First-principles data

orthorhombic Ca4Ir2NiPtN4 (Fmmm, No. 69) was studied in PBEsol, where its volume of the conventional unit cell (Z = 4) equals 762.2 Å³.

Within r²SCAN, tetragonal Zr3Sn (I4/mmm, No. 139) is found to have a volume of the conventional unit cell of 358.2 Å³ and a number of atoms in the cell of 16.

Within PET-OMat-S (machine-learned potential), trigonal SnGe4C (P3m1, No. 156) is found to have a volume of the conventional unit cell of 130.9 Å³, a number of formula units Z of 1 and a volume per atom of 21.81 Å³.

tetragonal NaSr2DyF8 (I-4m2, No. 119) was studied in r²SCAN, where its volume of the conventional unit cell (Z = 2) equals 352.6 Å³ and its volume per atom equals 14.69 Å³.

Within r²SCAN, AlTlBiAsTe4 (P2/m) is found to have a volume of the conventional unit cell of 244.1 Å³, a number of atoms in the cell of 8 and a volume per atom of 30.51 Å³.

Within PBE, trigonal Mg2CdAg3 (P-3m1, No. 164) is found to have a volume of the conventional unit cell (Z = 1) of 112.5 Å³.

hexagonal YSb (P6_3/mmc, No. 194) was studied in TM, where its volume of the conventional unit cell (Z = 2) equals 114.3 Å³ and its volume per atom equals 28.57 Å³.

Within r²SCAN, orthorhombic PaIrGa2 (Cmcm, No. 63) is found to have a volume of the conventional unit cell (16 atoms) of 289.1 Å³ and a volume per atom of 18.07 Å³.

YAl2 (P6/mmm) was studied in MS-B86bl, where its volume of the conventional unit cell (Z = 1) equals 63.86 Å³ and its volume per atom equals 21.29 Å³.

Within PET-OMat-S+D3(BJ) (machine-learned potential), triclinic Bi4Sb2S2Te7 (P1, No. 1) is found to have a volume of the conventional unit cell (Z = 1) of 468.9 Å³.

orthorhombic WMoSe4 (Pmma, No. 51) was studied in r²SCAN, where its volume of the conventional unit cell equals 261.0 Å³, its number of formula units Z equals 2 and its volume per atom equals 21.75 Å³.

Within MACE-MPA-0 (machine-learned potential), rhombohedral Hf2V3Co (R-3m, No. 166) is found to have a volume of the conventional unit cell (hexagonal axes) of 280.9 Å³ and a number of formula units Z of 3.

rhombohedral YO (R-3m, No. 166) was studied in r2SCAN+rVV10, where its volume of the conventional unit cell (hexagonal axes, 12 atoms) equals 215.0 Å³ and its volume per atom equals 17.92 Å³.

BaZrSe3 (P-1) was studied in r2SCAN+rVV10, where its volume of the conventional unit cell (Z = 4) equals 600.8 Å³ and its volume per atom equals 30.04 Å³.

monoclinic TlSn4S8 (C2/m, No. 12) was studied in r2SCAN+rVV10, where its volume of the conventional unit cell equals 726.7 Å³ and its number of formula units Z equals 2.

Within GFN1-xTB (tight binding), rhombohedral Be3MgSeTe3 (R3m, No. 160) is found to have a volume of the conventional unit cell (hexagonal axes) of 522.8 Å³, a number of formula units Z of 3 and a volume per atom of 21.78 Å³.

rhombohedral AgAlS2 (R-3m, No. 166) was studied in PBEsol+D3, where its volume of the conventional unit cell (hexagonal axes) equals 227.9 Å³ and its number of atoms in the cell equals 12.

Within r2SCAN+rVV10, Cs2CaCl4 (I4/mmm) is found to have a volume of the conventional unit cell of 487.1 Å³, a number of formula units Z of 2 and a volume per atom of 34.79 Å³.

monoclinic Ga2Al3As5 (Cm, No. 8) was studied in r²SCAN, where its volume of the conventional unit cell (20 atoms) equals 456.6 Å³ and its volume per atom equals 22.83 Å³.

Within r²SCAN, monoclinic Ce2TaMoN6 (P2_1/c, No. 14) is found to have a volume of the conventional unit cell of 247.2 Å³ and a number of formula units Z of 2.

Within PBEsol, monoclinic Na4H2O2BrCl (Pm, No. 6) is found to have a volume of the conventional unit cell (Z = 1) of 158.0 Å³.

Al2Ga2PAs3 (Amm2) was studied in PET-OMAD-S (machine-learned potential), where its volume of the conventional unit cell equals 354.6 Å³ and its number of formula units Z equals 2.

orthorhombic MoNF (Pmma, No. 51) was studied in r²SCAN, where its volume of the conventional unit cell equals 68.76 Å³ and its number of formula units Z equals 2.

tetragonal Ta2RuSi (P4_2/n, No. 86) was studied in r²SCAN, where its volume of the conventional unit cell (32 atoms) equals 500.2 Å³ and its volume per atom equals 15.63 Å³.

Within PBEsol, tetragonal HfTi2N3 (I4/mmm, No. 139) is found to have a volume of the conventional unit cell (Z = 2) of 121.7 Å³.

Within r2SCAN+SOC, rhombohedral IrCu5 (R32, No. 155) is found to have a volume of the conventional unit cell (hexagonal axes) of 217.5 Å³ and a number of atoms in the cell of 18.

cubic Bi12SiO20 (I23, No. 197) was studied in revPBE, where its volume of the conventional unit cell equals 1127 Å³ and its number of atoms in the cell equals 66.

Within r²SCAN, tetragonal RbKCa2As2 (P4mm, No. 99) is found to have a volume of the conventional unit cell of 205.9 Å³ and a number of formula units Z of 1.

tetragonal RuCu2Al4 (I4/mmm, No. 139) was studied in r²SCAN, where its volume of the conventional unit cell (14 atoms) equals 202.3 Å³.

cubic SmLaCrGa6 (F-43m, No. 216) was studied in PET-OMat-S (machine-learned potential), where its volume of the conventional unit cell (Z = 4) equals 711.1 Å³.

Within r²SCAN, hexagonal UOs2 (P6_3/mmc, No. 194) is found to have a volume of the conventional unit cell (Z = 4) of 212.3 Å³.

tetragonal Ni9Al2Sn (P4/mmm, No. 123) was studied in r²SCAN, where its volume of the conventional unit cell equals 138.0 Å³, its number of formula units Z equals 1 and its volume per atom equals 11.50 Å³.